Simulation summary

Task: estimate the r2SCAN result for ZnNi3Ti2 [No. 123].
Answer: quadrupole coupling size (Zn) 6.24 MHz and highest NQR line (Zn) 1.87 MHz